DFT results

- BiCuSnS4 [Imma]: r2SCAN rms displacement at 298 K (Sn, a) 0.112 Å, rms displacement at 298 K (Sn, b) 0.096 Å, rms displacement at 298 K (Sn, c) 0.100 Å, rms displacement at 298 K (S, a) 0.104 Å, rms displacement at 298 K (S, b) 0.097 Å, rms displacement at 298 K (S, c) 0.101 Å